Simulation summary

GaInZnSeS₃ (P1) by r²SCAN -> largest longitudinal e 0.28 C/m², largest longitudinal d 4.0 pC/N, largest shear d 8.0 pC/N, size of hydrostatic d 0.4 pC/N, largest longitudinal g 50.4 mV m/N, largest thickness coupling k2 1.1 %
MgV4O10 (Amm2) by r2SCAN+U and HSE06 -> largest longitudinal e 0.23 C/m², size of hydrostatic d 0.1 pC/N, largest thickness coupling k2 0.5 %, largest clamped film e31f 0.44 C/m², largest harvesting figure 1.6 GPa
NiSrC₂ (Amm2) by r²SCAN -> largest longitudinal e 0.21 C/m², largest longitudinal d 2.4 pC/N, largest shear d 3.8 pC/N, size of hydrostatic d 2.7 pC/N, largest longitudinal g 14.9 mV m/N, largest thickness coupling k2 0.1 %
Al₅As₃Se₃ (Pmm2) by r²SCAN -> largest longitudinal e 0.15 C/m², largest longitudinal d 2.1 pC/N, largest shear d 5.2 pC/N, size of hydrostatic d 0.6 pC/N, largest longitudinal g 26.9 mV m/N, largest thickness coupling k2 0.3 %
MnInAlTe4 (I-4) by r2SCAN+rVV10 and PBEsol+U -> largest longitudinal e 0.11 C/m², largest longitudinal d 2.7 pC/N, largest shear d 6.8 pC/N, size of hydrostatic d 0.0 pC/N, largest longitudinal g 27.8 mV m/N, largest thickness coupling k2 0.2 %
IrSnGaS₂ (Cm) by r²SCAN -> largest longitudinal e 0.55 C/m², largest longitudinal d 2.6 pC/N, largest shear d 6.6 pC/N, size of hydrostatic d 3.7 pC/N, largest longitudinal g 17.2 mV m/N, largest thickness coupling k2 1.0 %
Ca2Nb2O7 (P21) by r²SCAN -> largest longitudinal e 1.49 C/m², largest longitudinal d 8.6 pC/N, largest shear d 10.5 pC/N, size of hydrostatic d 3.7 pC/N, largest longitudinal g 27.7 mV m/N, largest thickness coupling k2 3.3 %
NaSm3GeS7 (P63) by r²SCAN -> largest longitudinal e 1.61 C/m², largest longitudinal d 37.8 pC/N, largest shear d 41.9 pC/N, size of hydrostatic d 7.1 pC/N, largest longitudinal g 158 mV m/N, largest thickness coupling k2 15.1 %
ZnMnSnO4 (P4122) by r2SCAN+U and HSE06 -> largest longitudinal e 0.00 C/m², largest longitudinal d 0.0 pC/N, largest shear d 1.4 pC/N, size of hydrostatic d 0.0 pC/N, largest longitudinal g 0.0 mV m/N, largest thickness coupling k2 0.0 %